First-principles data

- tetragonal ordered Mg0.5Zn0.5O in I41/amd: r2SCAN cell volume V (16 atoms) 152.6 Å³
- orthorhombic potassium graphite in Fmmm: r2SCAN cell volume 448.9 Å³, number of atoms in the cell 36
- monoclinic Zn5Co2Zr4 in P2/m: r2SCAN volume of the conventional unit cell (11 atoms) 187.6 Å³, volume per atom 17.05 Å³
- Pu4BiSb3 in Pm-3m: LDA cell volume V (Z = 1) 230.0 Å³
- rhombohedral CdSnSeTe in R3m: rVV10 conventional cell volume (hexagonal axes) 345.7 Å³, number of formula units Z 3
- monoclinic SnGeSSe in P21/m: rev-vdW-DF2 cell volume V 193.7 Å³, number of formula units Z 2
- tetragonal Fe2MnAs in P4/mmm: r2SCAN unit-cell volume (Z = 1) 52.00 Å³
- rhombohedral Nb2Hf3N5 in R-3m: LDA unit cell volume (hexagonal axes) 325.2 Å³, number of atoms in the cell 30